DFT results

| formula | symmetry | theory | remark | net magnetic moment [μB/formula unit] |
|---|---|---|---|---|
| cadmium sulfide | P6₃/mmc | r²SCAN+D4 | - | 0.00 |
| Na2CuV2F14 | P21 | r²SCAN+U+rVV10 | - | 0.00 |
| Al2Si | Fm-3m | r2SCAN meta-GGA | - | 0.00 |
| Cr₃GeP | P-42₁m | MS2 | doubtful; another spin order may be lower | 1.00 |
| Na₃LiTi₂O₆ | C2/m | r2SCAN meta-GGA | - | 0.00 |
| Li2BC | R3m | DFT (PBEsol) | - | 0.00 |
| Ge₂Te | Cmcm | r²SCAN+rVV10 | - | 0.00 |
| Al2O3 | Cmcm | r2SCAN meta-GGA | - | 0.00 |
| Fe₂IrPd₃Ni₂ | Pmmm | DFT (PBEsol) | another spin order may be lower | 9.04 |
| MgZr₂N₃ | P-3m1 | r2SCAN meta-GGA | - | 0.00 |
| Ca₃LaY₂Se₂S₃I₂ | R3m | r²SCAN+rVV10 | - | 0.00 |
| HfZrAuC | R3m | r2SCAN meta-GGA | - | 0.79 |
| Cu₂SeSO₈ | Amm2 | DFT (PBE) | another spin order may be lower | 2.00 |
| Co₅In₃ | Im-3m | HSE06 hybrid DFT | another spin order may be lower | 9.26 |
| PbMoF₆ | Fm-3m | DFT-LDA | another spin order may be lower | 2.0 |
| Ag₂TeS₄ | C2 | DFT (PBE) | - | 0.00 |